CaIrIn<sub>4</sub> (Cmcm, orthorhombic) by DFT-r2SCAN -> Fermi-level DOS including spin-orbit effects 0.42 per eV per atom
Ti2Bi (I4/mmm) by DFT-r2SCAN -> Fermi-level DOS including spin-orbit effects 0.58 per eV per atom
Hf<sub>2</sub>CTe (P6<sub>3</sub>/mmc, hexagonal) by DFT-r2SCAN -> Fermi-level DOS including spin-orbit effects 0.18 per eV per atom
HfNbMn4 (P-3m1) by DFT-r2SCAN -> Fermi-level DOS including spin-orbit effects 0.68 per eV per atom, cohesive energy E<sub>c</sub> including the spin-orbit interaction 4.34 eV atom⁻¹
ScIrPt<sub>2</sub> (P4/mmm, tetragonal) by DFT-r2SCAN -> Fermi-level DOS including spin-orbit effects 0.61 per eV per atom, cohesive energy E<sub>c</sub> including the spin-orbit interaction 6.08 eV atom⁻¹
La<sub>3</sub>AgSn<sub>2</sub> (Pnma, orthorhombic) by DFT-r2SCAN -> Fermi-level DOS including spin-orbit effects 0.42 per eV per atom
Ba<sub>2</sub>RhPt<sub>3</sub>Sn<sub>4</sub> (P-4m2, tetragonal) by DFT-r2SCAN -> Fermi-level DOS including spin-orbit effects 0.55 per eV per atom
monoclinic TaNi<sub>3</sub> by DFT-r2SCAN -> Fermi-level DOS including spin-orbit effects 0.42 per eV per atom, cohesive energy E<sub>c</sub> including the spin-orbit interaction 5.65 eV atom⁻¹
Ti<sub>4</sub>NiIr (P4/mmm, tetragonal) by DFT-r2SCAN -> Fermi-level DOS including spin-orbit effects 0.57 per eV per atom, cohesive energy E<sub>c</sub> including the spin-orbit interaction 5.44 eV atom⁻¹
Pd<sub>8</sub>Bi<sub>2</sub>Se (C2/m, monoclinic) by DFT-r2SCAN -> Fermi-level DOS including spin-orbit effects 0.41 per eV per atom
SrIrGa<sub>3</sub> (Cmcm, orthorhombic) by DFT-r2SCAN -> Fermi-level DOS including spin-orbit effects 0.41 per eV per atom
CaAu<sub>7</sub>In<sub>2</sub>Si<sub>2</sub> (C2/m, monoclinic) by DFT-r2SCAN -> Fermi-level DOS including spin-orbit effects 0.35 per eV per atom
SrCaPt<sub>8</sub>B<sub>2</sub> (P6/mmm, hexagonal) by DFT-r2SCAN -> Fermi-level DOS including spin-orbit effects 0.44 per eV per atom
Co2AsTe2 (P63/mmc) by r2SCAN+rVV10 -> Fermi-level DOS including spin-orbit effects 0.47 per eV per atom
Zr<sub>5</sub>GeSb<sub>2</sub> (I4/mcm, tetragonal) by DFT-r2SCAN -> Fermi-level DOS including spin-orbit effects 0.59 per eV per atom
TaIrGa (P-6m2, hexagonal) by DFT-r2SCAN -> Fermi-level DOS including spin-orbit effects 0.36 per eV per atom
La<sub>8</sub>Pd<sub>5</sub>Pt (I-4, tetragonal) by DFT-r2SCAN -> Fermi-level DOS including spin-orbit effects 1.03 per eV per atom
Ag2MnV2Te6 (C2/m) by r2SCAN+rVV10 -> Fermi-level DOS including spin-orbit effects 0.36 per eV per atom
Rh<sub>6</sub>Ir<sub>2</sub>Cu (C2/m, monoclinic) by DFT-r2SCAN -> Fermi-level DOS including spin-orbit effects 1.16 per eV per atom, cohesive energy E<sub>c</sub> including the spin-orbit interaction 5.35 eV atom⁻¹
TiTa<sub>2</sub>Mo<sub>5</sub> (I4/mmm, tetragonal) by DFT-r2SCAN -> Fermi-level DOS including spin-orbit effects 0.66 per eV per atom
D024 ThPd<sub>3</sub> by DFT-r2SCAN -> Fermi-level DOS including spin-orbit effects 0.22 per eV per atom
Ru<sub>2</sub>Rh<sub>5</sub>Pt<sub>5</sub> (C2/m, monoclinic) by DFT-r2SCAN -> Fermi-level DOS including spin-orbit effects 1.28 per eV per atom, cohesive energy E<sub>c</sub> including the spin-orbit interaction 5.36 eV atom⁻¹
ZrNiIr<sub>2</sub> (P4/mmm, tetragonal) by DFT-r2SCAN -> Fermi-level DOS including spin-orbit effects 0.68 per eV per atom, cohesive energy E<sub>c</sub> including the spin-orbit interaction 6.39 eV atom⁻¹
VNi<sub>14</sub>Sn (P4/mmm, tetragonal) by DFT-r2SCAN -> Fermi-level DOS including spin-orbit effects 1.16 per eV per atom